Simulation summary

Rh₂AuIn in #123
functional: r²SCAN
L* (CIELAB colour): 80
CIELAB a* (+ red, − green): 0.00
CIE 1976 b* coordinate: 4
CIELAB chroma C*: 4